{"compound": "K3TaS4", "space_group": "I-43m", "method": "HSE06", "computed least direct gap [eV]": 3.46}
{"compound": "antimony triselenide", "space_group": "P-3m1", "method": "r2SCANh", "computed least direct gap [eV]": 0.77, "computed band gap with spin-orbit coupling [eV]": 0.65, "density [g/cm³]": 5.59, "energy above competing phases [meV/atom]": 40, "expt.": "Sb2Se3 (orthorhombic, Pnma): smallest direct gap 1.17 eV (298 K), density 5.81 g/cm³ (298 K); Sb2Se3 (phase not stated): band gap 1.2 eV (direct, approximate value)"}